## CaMoO4 (Cmcm)
PBEsol results
lowest zone-centre optic mode frequency (negative when imaginary): 46.30 cm-1

## Sc2(SeO3)2(SeO4) (P21/c, no. 14)
r²SCAN results
C44: 26.5 GPa
C55: 19.0 GPa
C66: 37.0 GPa
C15: 1.2 GPa
C25: -0.8 GPa
C35: -2.3 GPa

## WCo4Rh4 (Cm), +2% biaxial strain in the (100) plane, other dimensions held
r²SCAN results
magnetic moment: 0.96 μB per atom

## Nb3Mo3RuRh (Pmm2, no. 25)
PBEsol results
remark: without LO-TO splitting
top zone-centre optical mode: 314 cm-1

## MoPt (101) (P4/mmm, no. 123), 6.8 Å thick
r²SCAN results
computed energy gap: 0.00 eV

## Mn2TiO6 (P-31m, no. 162)
r2SCAN+U results
Mn phonon band center: 340 cm-1
Ti phonon band center: 263 cm-1
O phonon band center: 479 cm-1

## ordered GeTe0.5S0.5 (P63mc, no. 186)
r²SCAN results
density: 4.88 g/cm3
energy relative to competing phases: 64 meV/atom
cohesion energy: 3.35 eV atom⁻¹

## ErSF (P4/nmm), (100) surface, 3.7 Å film
sX-LDA results
remark: not the ground state; doubtful: this k-mesh is coarse for a metal
surface ionisation energy: 6.96 eV

## La3Co (Pnma)
r²SCAN results
C44: 7.8 GPa
C55: 15.7 GPa
C66: 12.6 GPa

## Ba2CeThP4 (P2/m, no. 10)
r2SCAN+rVV10 results
ΔH_f: -1.52 eV atom⁻¹

## C12H17NO4 (C2/c, no. 15)
r2SCAN+rVV10 results
average C Bader charge: 0.33 e
average H Bader charge: 0.12 e
average O Bader charge: -1.26 e
average N Bader charge: -1.06 e

## Sr2Au3InGe4 (P-4m2, no. 115)
r²SCAN results
CIELAB lightness L*: 77
CIE 1976 a* coordinate: -1
b*: 2
metric chroma C*_ab: 2